Computed values

crystal  space group  system  functional  remark  calculated E_gap [eV]  expt.
ScAlN2  P-4m2  -  PBE0  -  4.14  -
Ru2CuNi  Pmmm  ε_biax = +3% in the (001) plane, all other strains zero  PBEsol  -  0.00  -
In2TaSe2  R3m  -  rev-vdW-DF2  -  0.00  -
K2PbO3  Cmc21  -  HSE06  -  2.74  -
BN  R3m  -  HSE06  -  7.11  BN (phase not stated): band gap 6.4 eV (300 K, indirect)
LuSeBr  Pmmn  -  HSE06+D3  -  3.05  -
Al2SbP  P-4m2  -  HSE06  -  1.24  -
AlO(OH)  Pmn21  -  HSE06  -  7.90  -
LiIr  P-6m2  -  SCAN  -  0.00  -
BiAlSCl4  I-4  -  HSE06  -  3.78  -
Li7Ag5Se6  P-4m2  -  HSE06  -  1.83  -
LiSbSe2  -  two-dimensional structure, biaxially strained in plane by +2%  LDA  doubtful: so small a gap may close between the k-points  0.04  -
half-Heusler TiNiSi  -  -  GW (G₀W₀@PBE)  -  1.13  -
Rb4PbO4  P-1  -  r2SCAN  -  2.15  -
alpha-Ti  P63/mmc  -0.8% biaxial strain in the (0001) plane  PBE  -  0.00  unstrained Ti (P63/mmc): band gap 0 eV (a metal, no gap)
RbLiBeF4  P63  -  HSE06  -  9.29  -
Cs2CeO3  Cmc21  -  HSE06  -  4.00  -
Rb2TiF6  P-3m1  -  HSE06  -  7.21  -
NaYTc2O6  R3  -  r2SCAN  -  1.95  -
KBr2F  P4/mmm  -  HSE06  -  2.47  -
NaLuOsH6  F-43m  -  HSE06  -  4.18  -
HfZrO4  Pmmn  -  HSE06@PBE  -  6.27  -
B1 NaCl  -  external pressure of 6 GPa  GW (G₀W₀@PBEsol)  -  8.68  NaCl (Fm-3m) at ambient pressure: band gap 8.77 eV (direct)
delafossite CuAlO2  R-3m  -  an optimally tuned hybrid with spin-orbit coupling  -  4.00  -
BaSrHf2O6  Fm-3m  ε_biax = +1% in the (111) plane  r2SCAN  -  4.01  -
CaSm2BeO5  Pmc21  -  HSE06  4f levels left out  5.67  -
LiRaP  P63/mmc  -  r2SCAN  -  1.24  -
NaCaBi  F-43m  -  r2SCAN  -  1.57  -
RbCuS  P63/mmc  -  HSE06  -  1.57  -
InAlS2  P21/c  -  HSE06  -  2.00  -
B2NP  P3m1  [11-20], [1-100] shear strain component = +3.6%  RPBE  -  0.28  -
NiPS  P21  -  HSE06  -  1.65  -